DFT results

Calculations on the (11-20) facet of trigonal AuNiSbSn [P3m1] (6.2 Å thick layer) with PBEsol+DMFT yield a largest long-lived d-shell local moment in the paramagnetic state of 0.079 μB, an instantaneous d-shell moment (maximum over sites) of 0.957 μB and a quasiparticle mass enhancement of 1.134.

Calculations on monoclinic Ag3Au2 [C2/m] with r2SCAN (remark: without LO-TO splitting) yield an ω_max(Γ) of 147 cm^-1.

With r2SCAN+U, we obtain for cryolite-type CuF6Na3 [P21/c] (remark: the magnetic order is undecided) a max. atomic moment of 1.23 μB, a net magnetization of 0.20 T and an energy change from FM to the most stable non-FM ordering of 0.0 meV per magnetic atom.

With PBEsol, we obtain for cubic UV2 [Fd-3m] a theoretical density of 12.11 g/cm3, a mean nearest-neighbor separation of 2.691 Å, an a-axis lattice constant of 7.198 Å and an average V-site bond length (first coordination sphere) of 2.733 Å.